Simulation summary

r²SCAN+rVV10 shifted to the HSE06 gap predicts that Cs2CoSe2 (Ibam) has a refractive index n (λ → ∞) of 2.02, an electronic part of the relative permittivity (εel) of 4.06, a n(589 nm) of 2.10, a long-wavelength birefringence of 0.150, a birefringence value (Δn) at λ = 589 nm of 0.199 and a V-number of 15.
r²SCAN+rVV10 gives a-In2O3-Ga2O3-Al2O3 (molar ratio 68:25:7) (remark: a learned potential made the glass) a ρ of 6.265 g/cm^3, a Young's modulus of 105.953 GPa, a cation coordination number (mean) of 5.296, a mean bond length ⟨d⟩ of 2.078 Å and a formation energy of -1.938 eV per atom.
r²SCAN shifted to the HSE06 gap predicts that tetragonal K2SbF6 (P42/mnm, no. 136) has a theoretical onset–gap separation (E_onset − E_gap) of 0.17 eV, a direct absorption onset at α = 10 μm⁻¹ of 1.69 eV, an absorption coefficient at 589 nm from direct transitions of 0.00 per μm and a limiting efficiency of a 0.5-micrometre-thick solar cell based on the direct absorption spectrum of 4.8 %.
DFT (r2SCAN) gives monoclinic UBeBaS4 (P21/m, no. 11) an effective density of states for holes at T = 300 K of 1.6e+20 cm⁻³, a separation of the two highest valence bands in the VBM spin channel of 0.00 eV and an E_VBM − E_VBM(opposite spin) of 0.31 eV.
DFT (r2SCAN) gives tetragonal Co6Cu3Se8 (P-4m2, no. 115) a theoretical band gap Eg of 0.00 eV.
DFT (PBEsol) gives rhombohedral LuYLa2O6 (R3, no. 146) an E_form of -3.53 eV per atom.
DFT (r2SCAN) predicts that Sc2Rh5AuB2 (P4/mbm) has an Im ε_inter at ħω = 0.5 eV of 50, an Im ε_inter at ħω = 0.75 eV of 21, an Im ε_inter at ħω = 1 eV of 18, an Im ε_inter at ħω = 1.25 eV of 21, an Im ε_inter at ħω = 1.5 eV of 30 and an Im ε_inter at ħω = 2 eV of 24.
r²SCAN with HSE06's shift predicts that a-Ge29Sb31Te27Se13 (at.%) (remark: a learned potential made the glass) has a n at 1550 nm of 4.906.
r²SCAN+rVV10 predicts that SnGeSe4 (P-42c) (at 300 K) has a frequency ω at which the normalized cumulative κL of 100 nm grains reaches 50% of 35 1/cm and a frequency ω at which the normalized cumulative κL of 100 nm grains reaches 90% of 91 1/cm.
r²SCAN+rVV10 gives monoclinic ScCs3Sb2Te6 (C2/m, no. 12) a number of 5p electrons per cesium atom in filled states of 6.0, a band center ε_5p − E_VBM of occupied Cs states of -9.12 eV, a number of 3d electrons per scandium atom in filled states of 1.6, a band center ε_3d − E_VBM of occupied Sc states of -1.75 eV, a number of 5s electrons per antimony atom in filled states of 2.0 and a band center ε_5s − E_VBM of occupied Sb states of -8.38 eV.
DFT (r2SCAN) predicts that tetragonal Ni2ZrSi2 (I4/mmm, no. 139) has an increase in Raman shift of the highest-energy Raman-allowed mode under a linear compression of 1% of 27.9 1/cm.
SevenNet-l3i5 (machine-learned potential) gives cubic InAgLaSr (F-43m, no. 216) a lowest zone-centre optic mode frequency (negative when imaginary) of 44.88 1/cm.
RPBE predicts that a monoclinic Ga7Co2Mg3(010) slab (C2/c, no. 15) has a DFT (RPBE) adsorption energy for N* of 0.03 eV.
vdW-DF-cx gives InPd4BiSb2 (Imm2) a theoretical band gap Eg of 0.00 eV.
DFT (r2SCAN) gives CrMnRu (Imma) a TCW of -1400 K.
hybrid DFT (HSE06) predicts that rhombohedral Pb2ScNaO6 (R3, no. 146) (ε_biax = +1% in the (10-10) plane) has a theoretical Eg^dir of 1.945 eV.
r²SCAN+U predicts that MnInMoF6 (P-31c) has a Mn RMS displacement per axis at 298 K of 0.153 Å, an In RMS displacement per axis at 298 K of 0.181 Å, a Mo RMS displacement per axis at 298 K of 0.140 Å and a F RMS displacement per axis at 298 K of 0.182 Å.
DFT (r2SCAN) predicts that orthorhombic AgSc2Se (Cmcm, no. 63) has an elastic constant C44 of 43.3 GPa, an elastic constant C55 of 67.5 GPa and an elastic constant C66 of 27.0 GPa.
DFT (r2SCAN) gives tetragonal W5VTa2 (I4/mmm, no. 139) a ρλ along the worst axis of 8.56 ×10⁻¹⁶ Ω m².
DFT (r2SCAN) predicts that tetragonal GaZn2CoSr (P4/mmm, no. 123) has a size of the Co NMR quadrupolar coupling CQ of 12.0 MHz, a Co NQR frequency ν_NQR (highest line) of 2.57 MHz, a principal EFG component Vzz at the Zn site of -11.8 ×10²¹ V/m², an asymmetry parameter of the electric field gradient at Zn of 0.10, a size of the Zn NMR quadrupolar coupling CQ of 34.7 MHz and a Zn NQR frequency ν_NQR (highest line) of 10.4 MHz.
r²SCAN and r²SCAN+rVV10 predicts that tetragonal Ca2Ba2Sb2O (I4/mmm, no. 139) has a static relative permittivity of 19.6.
r²SCAN+rVV10 predicts that a-SnO2–Al2O3–In2O3 (73.4 mol% SnO2, 14.6 mol% Al2O3, 12 mol% In2O3) (remark: a learned potential made the glass) has a harmonic phonon specific heat at 100 K of 0.160 kJ/(kg K), a harmonic phonon specific heat at 150 K of 0.246 kJ/(kg K), a harmonic phonon specific heat at 200 K of 0.315 kJ/(kg K), a harmonic phonon specific heat at 250 K of 0.368 kJ/(kg K), a harmonic phonon specific heat at 300 K of 0.408 kJ/(kg K) and a harmonic phonon specific heat at 400 K of 0.459 kJ/(kg K).
PBE0 predicts that the (Cu_i–Ga_Al) defect complex in sapphire (Al2O3) has an E_bind (Ga_Al^× + Cu_i^••• ⇌ (Ga_Al–Cu_i)^•••, energy released on pairing) of 0.13 eV, an E_bind (Ga_Al^× + Cu_i^•• ⇌ (Ga_Al–Cu_i)^••, energy released on pairing) of 0.07 eV and an E_bind (Ga_Al^× + Cu_i^• ⇌ (Ga_Al–Cu_i)^•, energy released on pairing) of 0.07 eV.
G0W0 from r²SCAN (with r²SCAN's spin-orbit coupling added) gives SrBi2Ta2O9 (I4/mmm) a theoretical min. direct gap (G0W0, incl. SOC) of 3.67 eV and a theoretical G0W0+SOC direct–fundamental gap difference of 0.48 eV.
DFT (LDA) predicts that BaIrPtS6 (P312) has a N(E) within ~0.2 eV of EF of 0.927 states/eV per atom.
DFT (r2SCAN) predicts that tetragonal TiYSi (I4/mmm, no. 139) has a G-modulus of 62 GPa and a Young's modulus of 152 GPa.
DFT (r2SCAN) gives LaRh4Sn (F-43m) an Im ε_inter at ħω = 3 eV of 11 and an Im ε_inter at ħω = 5 eV of 11.
DFT (PBEsol) predicts that monoclinic Bi2Au2RbCs3 (Pm, no. 6) has a theoretical Eg^dir of 0.836 eV.
hybrid DFT (HSE06) predicts that tetragonal ScCs2I5 (P4/mmm, no. 123) has a theoretical Eg^dir of 3.141 eV.
HISS predicts that a tetragonal PdSr2(100) slab (I4/mcm, no. 140) (3.7 Å thick) has a WF of 2.45 eV.
r²SCAN+rVV10 gives Pm-3m LiTl(111) on P63/mmc K3Bi(10-10) a shortest film–substrate distance of 3.05 Å and a potential step due to the interface dipole of 2.12 eV.
hybrid DFT (HSE06) predicts that the O_F defect in tetragonal Li2GeF6 (P42/mnm, no. 136) (Wyckoff 4f, x = 0.28, y = 0.28, z = 0) has a (0/+) CTL above the VBM of 1.67 eV, a (0/+) CTL below the CBM of 7.14 eV, a (−/0) CTL above the VBM of 4.65 eV and a (−/0) CTL below the CBM of 4.16 eV.